DFT results

GaMg₃N (Pm3̄m) by r²SCAN → volume of the conventional unit cell 77.25 Å³, number of formula units Z 1
PbSnZn₂As₂Sb₂ (C2) by PBEsol → volume of the conventional unit cell 458.3 Å³, number of atoms in the cell 16
AgC4N3 (Ima2) by r2SCAN+rVV10 → volume of the conventional unit cell 474.9 Å³, number of formula units Z 4
Ga₃Ba₂Ge (P6/mmm) by PBEsol → volume of the conventional unit cell (12 atoms) 326.7 Å³, volume per atom 27.23 Å³
RhTa (Pmma) by PBEsol → volume of the conventional unit cell (Z = 6) 184.7 Å³
Pd₆TaHf (P6₃/mmc) by r²SCAN → volume of the conventional unit cell (16 atoms) 247.8 Å³
Rh₄SrBaAs₄ (P4/mmm) by r²SCAN → volume of the conventional unit cell (10 atoms) 206.2 Å³
Cu₂Mg (Fd3̄m) by PBEsol, at 300 K with vibrations, on the crystal relaxed again in that → volume of the conventional unit cell 338.9 Å³, number of formula units Z 8
Ag₃Hg₂ (C2/m) by HISS → volume of the conventional unit cell (10 atoms) 192.2 Å³, volume per atom 19.22 Å³
LaGeBO₅ stillwellite (P3₁) by r²SCAN → volume of the conventional unit cell (24 atoms) 292.8 Å³
IrLi₅O₄ (C2/m) by r²SCAN → volume of the conventional unit cell 199.2 Å³, number of atoms in the cell 20, volume per atom 9.960 Å³
CsCl-type InLa (Pm3̄m) by SevenNet-0 (machine-learned potential) → volume of the conventional unit cell 62.07 Å³, number of atoms in the cell 2, volume per atom 31.04 Å³
zinc-blende CdSe (F4̄3m) by CHGNet 0.3.0 (machine-learned potential) → volume of the conventional unit cell (Z = 4) 239.0 Å³
Ni₂ZrSi₂ (I4/mmm) by MS1 → volume of the conventional unit cell (10 atoms) 134.9 Å³
AlNi₄Nd₂Si₃ (P4̄m2) by r²SCAN → volume of the conventional unit cell 156.9 Å³, number of atoms in the cell 10
Bi₂Ca₄O (I4/mmm) by SevenNet-0 (machine-learned potential) → volume of the conventional unit cell (14 atoms) 380.7 Å³